Computed values

monoclinic Zr4N (P2/m), spin-orbit: if heavy
functional: phonons alone in r²SCAN, at 300 K
resistivity due to phonon scattering at 300 K, calculated with the r2SCAN functional and any correction for spin-orbit interaction: 75.81 micro-ohm cm
r2SCAN electron mean free path at 300 K, including any spin-orbit correction: 3.5 nm

orthorhombic YGaH (Cmcm), spin-orbit: if heavy
functional: phonons alone in r²SCAN, at 300 K
resistivity due to phonon scattering at 300 K, calculated with the r2SCAN functional and any correction for spin-orbit interaction: 28.92 micro-ohm cm
r2SCAN electron mean free path at 300 K, including any spin-orbit correction: 6.1 nm